* TiSiTa2C4 (space group P2/m): DFT-HSE06 formation energy per atom -0.34 eV atom⁻¹
* lithium terbium tetraphosphate (space group C2/c): DFT-r2SCAN formation energy per atom -2.67 eV atom⁻¹
* HgCu3Na7P4 (space group P1): DFT-r2SCAN formation energy per atom -0.42 eV atom⁻¹
* FePSe (space group P21/c): DFT-r2SCAN formation energy per atom -0.27 eV atom⁻¹